Simulation summary

We ran DD-RSH-CAM on P on In's site in In4As3P in Pmm2 (site 1a at 0 0 0) and found that its (2+/+) level relative to the valence band maximum is 0.69 eV, its (2+/+) level's depth below the conduction band minimum is 0.02 eV, its (+/0) level relative to the valence band maximum is 0.70 eV and its (+/0) level's depth below the conduction band minimum is 0.00 eV.
We ran r²SCAN+rVV10 on a hole trapped by its own lattice distortion in CaAgSbTe3 in P21/m (remark: no self-trapped carrier was found) and found that its EST is 0.00 eV.
When In4Sn3O12 in P1 is calculated with r²SCAN, the phonon frequency ω of the mode with the highest Raman intensity is 294 cm^-1, the percentage of the total Raman spectral area in the strongest line is 12, the Raman scattering efficiency of the most intense mode is 28 ×10⁻⁹ per cm per sr, the Raman scattering efficiency integrated over the whole spectrum is 230 ×10⁻⁹ per cm per sr and the average electronic contribution to the dielectric constant is 4.42.
When the Ti_Al–Sc_Al center in 2H-AlN is calculated with r²SCAN, the (+/0) level relative to the valence band maximum is 3.19 eV and the (0/−) level relative to the valence band maximum is 4.16 eV.
When a GaTe/ZrSe3 van der Waals heterostructure is calculated with r²SCAN+rVV10 with HSE06 band edges, the electron barrier from ZrSe3 into GaTe is 0.975 eV.
We ran r²SCAN on CaAg8Zn2 in C2/m and found that its electric field gradient Vzz at Ca is 0.41 ×10²¹ V/m², its electric field gradient asymmetry η at the calcium nucleus is 0.06, its modulus of the calcium nuclear quadrupole coupling e²Qq/h is 0.405 MHz, its maximum calcium nuclear quadrupole resonance (NQR) frequency is 0.087 MHz, its electric field gradient Vzz at Zn is -1.67 ×10²¹ V/m² and its electric field gradient asymmetry η at the zinc nucleus is 0.33.
We ran r²SCAN on TaAl2 in Cmcm and found that its average imaginary part of the interband relative permittivity (800–2500 nm) is 26.
We ran r²SCAN+U on MnH2Se2O8 in P21/c and found that its stiffness matrix element C11 is 75.7 GPa, its stiffness matrix element C12 is 10.7 GPa, its stiffness matrix element C13 is 16.9 GPa, its stiffness matrix element C22 is 33.9 GPa, its stiffness matrix element C23 is 16.6 GPa and its stiffness matrix element C33 is 60.1 GPa.
When Zr2Al3Si2 in C2/m is calculated with r²SCAN, the free-carrier plasma energy without interband screening is 4.38 eV, the lowest principal unscreened plasma frequency is 4.04 eV, the lowest plasmon energy ħω_pl is 17.41 eV, the solar absorptance of an opaque sample is 43 %, the luminous transmittance of a 10 nm thick film is 21 % and the width of the hyperbolic region is 0.00 eV.
When the point defect Li_Sr in Sr3GaN3 in P63/m is calculated with r²SCAN with HSE06 band edges, the photoluminescence linewidth at 300 K for recombination of a conduction-band electron with the defect in charge state 0 is 0.33 eV.
When hole-type charge carriers in ordered Sn0.5Ge0.5O2 in Cmmm is calculated with HSE06+SOC, the maximum S²σ/τ at 300 K is 4.7 ×10¹⁰ W/(m K² s), the maximum S²σ/τ at 600 K is 13 ×10¹⁰ W/(m K² s) and the maximum S²σ/τ at 900 K is 25 ×10¹⁰ W/(m K² s).
We ran r²SCAN on CaNF in C2/m and found that its stiffness matrix element C44 is 23.5 GPa, its stiffness matrix element C55 is 45.8 GPa, its stiffness matrix element C66 is 38.9 GPa, its stiffness matrix element C15 is 3.1 GPa, its stiffness matrix element C25 is 1.7 GPa and its stiffness matrix element C35 is 3.5 GPa.
When Pd(AsF6)2 in P-1 is calculated with r²SCAN+SOC (remark: The undoped crystal's own electrons and holes change the coefficient by 10 μV/K or more up to 10¹⁹ per cm³ at 600 K and up to 10²⁰ at 900 K, and the second set's often at heavier doping and lower temperature too. Those values, of which some even have their sign reversed, hang on the gap, and on giving electrons and holes the same relaxation time. r2SCAN usually makes a gap too narrow. HSE06 gives these bands a gap of 2.97 eV; The holes are so heavy that they may hop rather than move in bands, which the calculation assumes), the S (undoped, 600 K) is -699 μV/K and the S (undoped, 900 K) is -504 μV/K.
When KCeSe4 in P4/nbm is calculated with r²SCAN+rVV10, the effective mass of electrons is 1.10 m_e.
We ran r²SCAN+rVV10 on CoIrTe4 in P2/m and found that its stiffness matrix element C44 is 32.4 GPa, its stiffness matrix element C55 is 19.3 GPa, its stiffness matrix element C66 is 20.5 GPa, its stiffness matrix element C15 is -0.1 GPa, its stiffness matrix element C25 is 9.0 GPa and its stiffness matrix element C35 is -9.3 GPa.
We ran optB88-vdW on TiVGe (001) in I4/mmm (film 13.8 angstroms in thickness) and found that its mean density of states in a window of roughly ±0.2 eV centred on EF is 0.794 states/eV per atom.
When Cs2MgTe2 in Ibam is calculated with r²SCAN+rVV10, the mass density is 4.10 g cm⁻³, the energy relative to the most stable decomposition products is -32 meV atom⁻¹ and the atomisation energy per atom is 2.97 eV per atom.
We ran r²SCAN+SOC on holes in WO3 in Pbcn and found that its S at carrier concentration 1e+18 cm⁻³ and T = 900 K is 875 μV/K, its S at carrier concentration 1e+19 cm⁻³ and T = 900 K is 677 μV/K, its S at carrier concentration 1e+20 cm⁻³ and T = 900 K is 479 μV/K and its S at carrier concentration 1e+21 cm⁻³ and T = 900 K is 281 μV/K.
When Rb4Pu3SbTe8 in R-3m is calculated with r²SCAN+rVV10, the average Bader volume of Rb is 30.1 Å^3, the average Bader volume of Pu is 23.7 Å^3, the average Bader volume of Sb is 25.8 Å^3 and the average Bader volume of Te is 49.2 Å^3.
We ran r²SCAN on Y4PdSi3 in Pmm2 and found that its Y 4d PDOS at EF (states/eV/Y atom) is 0.69, its Pd 4d PDOS at EF (states/eV/Pd atom) is 0.16 and its Si 3p PDOS at EF (states/eV/Si atom) is 0.22.
When HfSeS in P21/m is calculated with r²SCAN+rVV10, the modulus of elasticity in shear is 25.1 GPa, the modulus of elasticity is 60.9 GPa, the Poisson coefficient is 0.21, the mass density is 6.69 g cm⁻³, the bulk modulus under hydrostatic loading is 27.2 GPa and the elastic anisotropy (universal index) is 5.0.
We ran r²SCAN+rVV10 on Si-Ca-La-O-N glass (cation ratio Si:Ca:La = 65:19:16, N/(N+O) = 0.38) (remark: a learned potential made the glass) and found that its ρ is 3.521 g cm⁻³, its modulus of elasticity is 101.548 GPa, its mean cation coordination number is 4.873, its mean bond length is 2.068 angstrom and its ΔEf is -2.455 eV per atom.
We ran r²SCAN shifted to the HSE06 gap+SOC on BiMgInBr6 in P-31c and found that its computed absorption edge offset above Eg is 0.04 eV, its direct absorption onset at α = 10 μm⁻¹ is 2.36 eV, its α_direct at λ = 589 nm is 0.00 per μm and its photovoltaic efficiency limit of a 0.5 μm film from direct optical transitions is 18.1 %.
When the point defect S_Hf in hafnium-oxygen glass (33.3 at.% Hf and 66.7 at.% O) (site-to-site average) is calculated with HSE (remark: this method failed its lab check; a learned potential made the glass), the (2+/+) level relative to the valence band maximum is 3.92 eV, the (2+/+) level's depth below the conduction band minimum is 1.69 eV, the (+/0) level relative to the valence band maximum is 1.14 eV, the (+/0) level's depth below the conduction band minimum is 4.47 eV, the (0/−) level relative to the valence band maximum is 4.13 eV and the (0/−) level's depth below the conduction band minimum is 1.49 eV.
When MgBeTe2 in I-42d is calculated with r²SCAN+rVV10 and r²SCAN, the phonon frequency ω of the mode with the highest Raman intensity is 128 cm^-1, the percentage of the total Raman spectral area in the strongest line is 37, the Raman scattering efficiency of the most intense mode is 220 ×10⁻⁹ per cm per sr, the Raman scattering efficiency integrated over the whole spectrum is 600 ×10⁻⁹ per cm per sr and the average electronic contribution to the dielectric constant is 5.96.
When Sr4GeSiB4O14 in P1 is calculated with r²SCAN, of the electrons alone, at long wavelengths, the linear birefringence is 0.023 and the RI is 1.721.
When C5H6OS2 in P21/c is calculated with r²SCAN+rVV10, the sulfur 3p occupation number per atom is 3.9 and the DOS-weighted average of E − E_VBM over occupied S 3p states is -3.51 eV.
When MgSn18S41 in P1 is calculated with r²SCAN+rVV10, the volume is 24.2 Å^3/atom.
We ran r²SCAN on δ′-SrSiO3 and found that its average Bader volume of Sr is 16.8 Å^3, its average Bader volume of Si is 2.8 Å^3 and its average Bader volume of O is 16.2 Å^3.
When zinc-blende CuBr is calculated with r²SCAN, the average ħω_LO is 20 meV.
When SrCo4In6 in Fmm2 is calculated with r²SCAN, the density of states at the Fermi level is 0.15 per eV per atom.
We ran r²SCAN on the point defect Vac_O in hafnium-silicon-nitrogen-oxygen glass (18.2 at.% Hf, 18.2 at.% Si, 18.2 at.% N and 45.5 at.% O) (site-averaged, EF at the VBM, chemical potential referenced to molecular O2) (remark: the same calculation in HSE06 failed its lab check in oxides; a learned potential made the glass) and found that its formation energy for q = +2 is 1.77 eV, its formation energy for q = +1 is 4.14 eV, its formation energy for q = 0 is 5.57 eV, its formation energy for q = -1 is 8.67 eV and its formation energy for q = -2 is 11.90 eV.